crystal, symmetry, theory, result
cubic Ga₆Sr, "Pm3̄m, no. 221", SevenNet-l3i5 (machine-learned potential), unit-cell volume (Z = 1) 207.4 Å³; volume per atom 29.63 Å³
rhombohedral AlCoIrTa, "R3m, no. 160", PBEsol, "unit-cell volume (hexagonal axes, Z = 3) 168.6 Å³"
orthorhombic MoTa₂W₅, "Pbam, no. 55", r2SCAN, unit cell volume 260.6 Å³; number of formula units Z 2; volume per atom 16.29 Å³
cubic CoCuP, "F4̄3m, no. 216", MACE-MPA-0 (machine-learned potential), unit cell volume 146.6 Å³; number of atoms in the cell 12